Computed values

Crystal  Symmetry  System  Functional  Remark  Result
CaMgSn  Pnma  holes  r2SCAN+SOC  The undoped crystal's own electrons and holes change the coefficient by 10 μV/K or more up to 10²⁰ per cm³ at 300 K, up to 10²⁰ at 600 K and up to 10²⁰ at 900 K, and the second set's often at heavier doping and lower temperature too. Those values, of which some even have their sign reversed, hang on the overlap, and on giving electrons and holes the same relaxation time. r2SCAN can close a real gap. HSE06 gives these bands no gap  Seebeck coefficient at 900 K (doping 1e+18 per cm³) -39 μV/K; Seebeck coefficient at 900 K (doping 1e+19 per cm³) -34 μV/K; Seebeck coefficient at 900 K (doping 1e+20 per cm³) 11 μV/K; Seebeck coefficient at 900 K (doping 1e+21 per cm³) 72 μV/K
SrMgB2O5  P21/c  electrons  HSE06+SOC  -  Seebeck coefficient at 900 K (doping 1e+18 per cm³) -546 μV/K; Seebeck coefficient at 900 K (doping 1e+19 per cm³) -349 μV/K; Seebeck coefficient at 900 K (doping 1e+20 per cm³) -165 μV/K
Bi2Te3  P-3m1  holes  r2SCAN+SOC  The undoped crystal's own electrons and holes change the coefficient by 10 μV/K or more up to 10¹⁹ per cm³ at 300 K, up to 10²⁰ at 600 K and up to 10²⁰ at 900 K, and the second set's often at heavier doping and lower temperature too. Those values, of which some even have their sign reversed, hang on the gap, and on giving electrons and holes the same relaxation time. r2SCAN usually makes a gap too narrow. HSE06 gives these bands a gap of 0.11 eV  Seebeck coefficient at 900 K (doping 1e+20 per cm³) 137 μV/K; Seebeck coefficient at 900 K (doping 1e+21 per cm³) 137 μV/K
Y2Se2S  Cmcm  holes  r2SCAN+SOC  The undoped crystal's own electrons and holes change the coefficient by 10 μV/K or more up to 10¹⁸ per cm³ at 900 K, and the second set's often at heavier doping and lower temperature too. Those values hang on the gap, and on giving electrons and holes the same relaxation time. r2SCAN usually makes a gap too narrow. HSE06 gives these bands a gap of 1.27 eV  Seebeck coefficient at 900 K (doping 1e+18 per cm³) 506 μV/K; Seebeck coefficient at 900 K (doping 1e+19 per cm³) 396 μV/K; Seebeck coefficient at 900 K (doping 1e+20 per cm³) 211 μV/K; Seebeck coefficient at 900 K (doping 1e+21 per cm³) 86 μV/K
CaAs2O6  P-31m  holes  r2SCAN+SOC  The holes are so heavy that they may hop rather than move in bands, which the calculation assumes  Seebeck coefficient at 900 K (doping 1e+18 per cm³) 920 μV/K; Seebeck coefficient at 900 K (doping 1e+19 per cm³) 722 μV/K; Seebeck coefficient at 900 K (doping 1e+20 per cm³) 524 μV/K; Seebeck coefficient at 900 K (doping 1e+21 per cm³) 326 μV/K
Ge(PO4)F  Pnma  electrons  HSE06+SOC  -  Seebeck coefficient at 900 K (doping 1e+18 per cm³) -550 μV/K; Seebeck coefficient at 900 K (doping 1e+19 per cm³) -353 μV/K; Seebeck coefficient at 900 K (doping 1e+20 per cm³) -169 μV/K
Cu2MoSe4  I-42m  electrons  HSE06+SOC  -  Seebeck coefficient at 900 K (doping 1e+18 per cm³) -782 μV/K; Seebeck coefficient at 900 K (doping 1e+19 per cm³) -587 μV/K; Seebeck coefficient at 900 K (doping 1e+20 per cm³) -390 μV/K; Seebeck coefficient at 900 K (doping 1e+21 per cm³) -201 μV/K
Ba2MgB2S6  C2/m  holes  r2SCAN+SOC  -  Seebeck coefficient at 900 K (doping 1e+18 per cm³) 702 μV/K; Seebeck coefficient at 900 K (doping 1e+19 per cm³) 504 μV/K; Seebeck coefficient at 900 K (doping 1e+20 per cm³) 307 μV/K; Seebeck coefficient at 900 K (doping 1e+21 per cm³) 122 μV/K
BiRhTeO6  P-31c  electrons  HSE06+SOC  -  Seebeck coefficient at 900 K (doping 1e+18 per cm³) -714 μV/K; Seebeck coefficient at 900 K (doping 1e+19 per cm³) -516 μV/K; Seebeck coefficient at 900 K (doping 1e+20 per cm³) -319 μV/K; Seebeck coefficient at 900 K (doping 1e+21 per cm³) -129 μV/K
WMoSeS3  P3m1  holes  r2SCAN+SOC  The undoped crystal's own electrons and holes change the coefficient by 10 μV/K or more up to 10¹⁹ per cm³ at 900 K, and the second set's often at heavier doping and lower temperature too. Those values hang on the gap, and on giving electrons and holes the same relaxation time. r2SCAN usually makes a gap too narrow. HSE06 gives these bands a gap of 1.08 eV  Seebeck coefficient at 900 K (doping 1e+18 per cm³) 213 μV/K; Seebeck coefficient at 900 K (doping 1e+19 per cm³) 421 μV/K; Seebeck coefficient at 900 K (doping 1e+20 per cm³) 247 μV/K; Seebeck coefficient at 900 K (doping 1e+21 per cm³) 106 μV/K
Pb2TiO4  Pnma  electrons  r2SCAN+SOC  -  Seebeck coefficient at 900 K (doping 1e+18 per cm³) -715 μV/K; Seebeck coefficient at 900 K (doping 1e+19 per cm³) -517 μV/K; Seebeck coefficient at 900 K (doping 1e+20 per cm³) -321 μV/K; Seebeck coefficient at 900 K (doping 1e+21 per cm³) -138 μV/K
Cu2BeGeS4  I-42m  holes  HSE06+SOC  -  Seebeck coefficient at 900 K (doping 1e+18 per cm³) 701 μV/K; Seebeck coefficient at 900 K (doping 1e+19 per cm³) 503 μV/K; Seebeck coefficient at 900 K (doping 1e+20 per cm³) 310 μV/K; Seebeck coefficient at 900 K (doping 1e+21 per cm³) 149 μV/K